First-principles data

Calculations on SnSe [P63/mmc] with LDA yield a cell volume (Z = 2) of 103.0 Å³. With SevenNet-l3i5 (machine-learned potential), we obtain for Co$_{8}$NbMo$_{2}$Ti [P3m1] a conventional cell volume of 147.8 Å³ and a number of atoms in the cell of 12. Calculations on ZnIr2Ga [Fm-3m] with PBEsol yield a unit cell volume (16 atoms) of 215.9 Å³. Calculations on SnMg$_{6}$P [Amm2] with PET-OMat-S (machine-learned potential) yield a unit cell volume (16 atoms) of 356.0 Å³. Calculations on CsBr [P63/mmc] with PBE yield a volume of the unit cell of 247.5 Å³, a number of formula units Z of 2 and a volume per atom of 61.87 Å³. Calculations on Al$_{3}$PAs$_{2}$ [P3m1] with PBE yield a unit cell volume (6 atoms) of 135.5 Å³. Calculations on IrAsTe [P213] with rev-vdW-DF2 yield a volume of the conventional unit cell of 245.0 Å³, a number of formula units Z of 4 and a volume per atom of 20.42 Å³. With r2SCAN+D3(BJ), we obtain for osmium tetraoxide [I$\bar{4}$2m] a unit cell volume of 153.8 Å³ and a number of atoms in the cell of 10. With r2SCAN, we obtain for Pd$_{2}$Zr [I4/mmm] a cell volume V of 103.0 Å³ and a number of formula units Z of 2. Calculations on L21 AlPd$_{2}$Hf with LDA yield a volume of the unit cell of 249.5 Å³ and a number of atoms in the cell of 16. Calculations on Al$_{2}$Ga [I4/mmm] with PBEsol yield a unit cell volume of 98.70 Å³ and a number of formula units Z of 2. With r2SCAN, we obtain for ordered Cd$_{0.2}$Zn$_{0.8}$Se$_{0.8}$Te$_{0.2}$ [I$\bar{4}$m2] a unit cell volume of 500.4 Å³ and a number of atoms in the cell of 20. Calculations on Rb2In2As2O [C2/m] with HSE06 yield a cell volume V (14 atoms) of 392.4 Å³. Calculations on Ag$_{2}$CaRbTe$_{4}$ [I4mm] with r2SCAN yield a cell volume V of 486.1 Å³ and a number of formula units Z of 2. Calculations on AgCu2AsSe4 [I-42m] with MACE-MPA-0 (machine-learned potential) yield a conventional cell volume (16 atoms) of 376.8 Å³. With LDA, we obtain for Ge$_{2}$InSbSe$_{5}$ [R3m] a conventional cell volume (hexagonal axes, Z = 3) of 639.4 Å³. Calculations on In<sub>2</sub>AlGaS<sub>4</sub> [C2] with HSE06 yield a conventional cell volume of 410.9 Å³, a number of formula units Z of 2 and a volume per atom of 25.68 Å³. With r2SCAN, we obtain for LiBC [P63/mmc] a volume of the conventional unit cell (Z = 2) of 45.54 Å³. Calculations on AgAl [I41/amd] with RPBE yield a cell volume of 141.0 Å³, a number of formula units Z of 4 and a volume per atom of 17.63 Å³. With HSE06, we obtain for GaDy$_{3}$Ba$_{6}$O$_{12}$ [P2/c] a volume of the conventional unit cell of 743.6 Å³, a number of formula units Z of 2 and a volume per atom of 16.90 Å³. With LDA, we obtain for CuPt [Amm2] a unit cell volume (4 atoms) of 55.31 Å³. With HSE06, we obtain for InCdAgS$_{3}$ [Cm] a cell volume V (Z = 2) of 301.0 Å³ and a volume per atom of 25.08 Å³. With r2SCAN, we obtain for Al$_{11}$Ti$_{5}$ [P4mm] a unit-cell volume (Z = 1) of 250.7 Å³. Calculations on lead sulphite [Pnma] with r2SCAN yield a volume of the unit cell (Z = 4) of 296.6 Å³. Calculations on Sn$_{2}$Ge$_{3}$Se$_{6}$ [C2] with PBEsol yield a cell volume V of 527.6 Å³ and a number of atoms in the cell of 22. Calculations on Ga$_{2}$HgSeTe$_{3}$ [P1] with HSE06 yield a conventional cell volume (Z = 1) of 218.2 Å³ and a volume per atom of 31.16 Å³. Calculations on aluminium [P6$_{3}$/mmc] with r2SCAN yield a unit cell volume of 191.3 Å³ and a number of atoms in the cell of 12. With r2SCAN, we obtain for NaCsSe [P6$_{3}$/mmc] a volume of the conventional unit cell (Z = 2) of 214.7 Å³. With rev-vdW-DF2, we obtain for PtMgLiP [F$\bar{4}$3m] a cell volume V of 230.4 Å³ and a number of formula units Z of 4. Calculations on ZrHfBa$_{4}$O$_{8}$ [Cmmm] with r2SCAN yield a cell volume V of 469.7 Å³ and a number of formula units Z of 2. Calculations on brannerite-type MgV2O6 [C2/m] with r2SCAN yield a unit cell volume (18 atoms) of 202.5 Å³. With r2SCAN, we obtain for Al$_{12}$Fe$_{4}$Zr$_{3}$ [P6$_{3}$/mmc] a conventional cell volume of 569.6 Å³, a number of atoms in the cell of 38 and a volume per atom of 14.99 Å³.